crystal, space group, system, method, remark, result
W2N, P63/mmc, "(0001) surface, ending in half a plane of N over W", r2SCAN, -, E_surf 2.5 J m⁻²
monoclinic Sr2SmSbO6, P2_1/c, "H at an interstitial site, in the growth that favours it most", r²SCAN with HSE06 band edges, further charges may be stable, formation energy at the VBM for charge state +1 -1.83 eV; formation energy at the VBM for charge state -1 6.51 eV
orthorhombic KSbClF3, Pbca, -, r2SCAN, -, energy offset between the first and second valence bands 0.00 eV
rhombohedral Ba4As2I, R-3m, -, r²SCAN+rVV10, -, nearest-neighbour Ba–As distance 3.24 Å; nearest-neighbour Ba–I distance 3.68 Å
monoclinic Sc2NiGe3, Cm, -, r2SCAN, -, Sc 3d partial density of states at the Fermi level per eV per Sc atom 0.92; Ni 3d partial density of states at the Fermi level per eV per Ni atom 0.53; Ge 4s partial density of states at the Fermi level per eV per Ge atom 0.046; Ge 4p partial density of states at the Fermi level per eV per Ge atom 0.31
tetragonal Y5RuAg4, P4/mmm, -, r2SCAN, -, Y 4d partial density of states at the Fermi level per eV per Y atom 0.73; Ru 4d partial density of states at the Fermi level per eV per Ru atom 0.43; Ag 4d partial density of states at the Fermi level per eV per Ag atom 0.059
hexagonal Pr3NbO4Cl6, P6_3/m, -, r2SCAN, -, energy offset between the first and second valence bands 0.00 eV
(001) monoclinic ordered CdSnAs1.5P0.5 surface, C2, terminated by a half-occupied layer of As over Cd, r²SCAN+rVV10, -, directionally averaged tensile surface stress 1.4 N/m
orthorhombic ordered Sn0.5Si0.5O2, C222_1, -, TASK, doubtful, reciprocal of the direction-averaged inverse hole effective mass 4.348 m_e
(11-20) hexagonal ScRuGe surface, P-62m, "terminated by 2 Ru over 3 Ge and, on the other side, terminated by Ru over 2 Sc", r2SCAN, -, average surface energy 2.12 J m⁻²; mean tensile surface stress averaged over in-plane directions 0.8 N/m
monoclinic Bi7O5F11, C2, -, r2SCAN, -, isochoric specific heat capacity (298 K) 0.289 J/g·K
NaLuS2(10-14) [R-3m]/ZnSe(110) [F-43m] junction, -, -, r²SCAN+rVV10 with HSE06 band edges, -, valence band offset Ev(NaLuS2) − Ev(ZnSe) -0.50 eV; conduction band offset Ec(NaLuS2) − Ec(ZnSe) 0.40 eV
monoclinic MnAu6Cd2, C2/m, -, PBEsol, not the ground state, total magnetic moment per atom 0.5 μB/atom
monoclinic La3Pd4Cu2, C2/m, -, r2SCAN, -, stiffness coefficient c46 6.9 GPa
rhombohedral FeGeF6, R-3, -, r2SCAN, -, largest on-site spin moment 3.619 μ_B
orthorhombic BaTiOF4, Pbcm, -, r2SCAN, -, Δa/a0 in percent at a ΔV/V0 of 1% 0.71; percent change in lattice parameter b per 1% change in volume 0.13; percent c-axis strain at 1% volumetric strain 0.16